First-principles data

Formula, Space group, Method, Result
Ba₄Zn₂N₂SbAs, No. 6, DFT-r2SCAN, unit cell volume 275.1 Å³; number of formula units Z 1
Pb₃O₂Br₂, No. 12, MACE-MPA-0 (machine-learned potential), unit cell volume (14 atoms) 386.5 Å³